## tetragonal CrRh4 [I4/m]
WC results
unit cell volume (10 atoms): 133.9 Å³

## SrCdO2 [P3121]
vdW-DF3-opt2 results
unit cell volume: 216.1 Å³
number of formula units Z: 3
volume per atom: 18.01 Å³

## Ba3PbTa2O9 [P-3m1]
DFT-LDA results
unit cell volume: 229.2 Å³
number of formula units Z: 1

## rhombohedral NaCa3RuO6 [R-3c]
DFT (r2SCAN) results
unit cell volume (hexagonal axes, 66 atoms): 817.7 Å³
volume per atom: 12.39 Å³

## tetragonal HfTiAg4 [P4/mmm]
DFT (r2SCAN) results
unit cell volume: 106.4 Å³
number of atoms in the cell: 6

## orthorhombic TaNbNi [Cmmm]
rVV10 results
unit cell volume: 193.2 Å³
number of atoms in the cell: 12

## monoclinic RhPd3 [C2/m]
DFT (r2SCAN) results
unit cell volume (8 atoms): 117.3 Å³

## cubic Pt6AuSb [Fm-3m]
DFT (PBEsol) results
unit cell volume (32 atoms): 508.4 Å³

## rhombohedral NaAuF2 [R-3m]
hybrid DFT (HSE06) results
unit cell volume (hexagonal axes): 191.5 Å³
number of atoms in the cell: 12

## monoclinic HfZrSnO5 [P2_1/c]
r2SCAN+rVV10 results
unit cell volume: 436.2 Å³
number of atoms in the cell: 32

## In2Al2C [R-3m]
DFT (r2SCAN) results
unit cell volume (hexagonal axes): 248.1 Å³
number of formula units Z: 3
volume per atom: 16.54 Å³

## monoclinic AgOsCl5 [C2/c]
r2SCAN+rVV10 results
unit cell volume: 653.5 Å³
number of atoms in the cell: 28
volume per atom: 23.34 Å³